We ran r²SCAN+rVV10 on Ba2CuSi (R3m) and found that its E_coh per atom is 3.66 eV/atom and its calculated density is 4.21 g cm⁻³.